Calculations on electron carriers in Ca4LuO(BO3)3 [Cm, monoclinic] with HSE06 + SOC yield a highest power factor normalised by the relaxation time at 300 K of 3.2 ×10¹⁰ W/(m K² s), a highest power factor normalised by the relaxation time at 600 K of 8.5 ×10¹⁰ W/(m K² s) and a highest power factor normalised by the relaxation time at 900 K of 14 ×10¹⁰ W/(m K² s). With HSE06, we obtain for Se on Br's site in Pb2(BO3)Br [P321] (remark: further charges may be stable) a (+3/+1) level relative to the valence band maximum of 0.43 eV, a (+3/+1) level's depth below the conduction band minimum of 3.85 eV, a (+1/0) level relative to the valence band maximum of 0.94 eV, a donor ionization energy (+1/0) of 3.35 eV, an acceptor ionization energy (0/-1) of 1.39 eV and a (0/-1) level's depth below the conduction band minimum of 2.89 eV. With r2SCAN, we obtain for Ca4Mg3In2 [P-3m1, trigonal] a CIELAB lightness L* of 81, an a* coordinate in CIELAB color space of 1, a CIELAB b* (+ yellow, − blue) of 0.00 and a C* of 1. Calculations on zincblende GaSb [F-43m, cubic] with HSE06 yield an atomic volume of 28.9 A^3/atom. With r2SCAN+rVV10, we obtain for C2H9ClFeN3O3S [P-1, triclinic] an electric field gradient (EFG) Vzz at chlorine nuclei of 2.29 ×10²¹ V/m², an asymmetry parameter η of the Cl EFG tensor of 0.63, a modulus of the chlorine nuclear quadrupole coupling e²Qq/h of 4.53 MHz and a highest ν_NQR(Cl) of 2.41 MHz. Calculations on Ga2O(PO4) [P-1, triclinic] (at 600 K) with r2SCAN yield a 100 × F_cubic/F_harmonic at classical thermal displacements of 18, a percentage of the inverse lifetime of heat-carrying phonons due to four-phonon collisions of 29 and an off-diagonal contribution to lattice thermal conductivity in percent of 39. Calculations on electron carriers in Y4Al4O11 [P1, triclinic] with HSE06 + SOC yield a thermoelectric power at 600 K and a carrier density of 1e+18 cm⁻³ of -699 uV/K, a thermoelectric power at 600 K and a carrier density of 1e+19 cm⁻³ of -501 uV/K, a thermoelectric power at 600 K and a carrier density of 1e+20 cm⁻³ of -305 uV/K and a thermoelectric power at 600 K and a carrier density of 1e+21 cm⁻³ of -126 uV/K. With PET-MAD-S 1.6 (machine-learned potential), we obtain for CaHfGa [P4/nmm, tetragonal] a lowest optical-branch frequency at the BZ center (negative for an imaginary mode) of 59.56 cm^-1. With r2SCAN+rVV10 with HSE06 band edges, we obtain for a Pb-on-Bi substitution (Pb_Bi) in BiSb3Se6 [P2_1/m, monoclinic] an acceptor ionization energy (0/-1) of 0.00 eV and a (0/-1) level's depth below the conduction band minimum of 0.83 eV. With r2SCAN+rVV10, we obtain for Cs9AlO4 [I4/mcm] a modulus of the oxygen nuclear quadrupole coupling e²Qq/h of 0.571 MHz and a highest ν_NQR(O) of 0.155 MHz. With r2SCAN+rVV10 shifted to the HSE06 gap, we obtain for Rb2KPaSe4 [P2/m, monoclinic] a refractive index at 589 nm for light polarized at 53° to a of 2.14, a RI at 589 nm (along b) of 2.41 and an index of refraction at 589 nm for light polarized 36° from the c-axis of 2.43. Calculations on CaYSe2 [P4/mmm, tetragonal] with PBEsol yield an atomic volume of 23.8 A^3/atom.